formula  symmetry  theory  result
Ca2Au5Ga3  P-4m2  DFT (r2SCAN)  reflectance (450 nm) 54 %; reflectance (550 nm) 61 %; reflectance (633 nm) 58 %; reflectance (650 nm) 60 %
C12H10Ho2O16  P-1  r2SCAN+rVV10  formation energy -1.3 eV/atom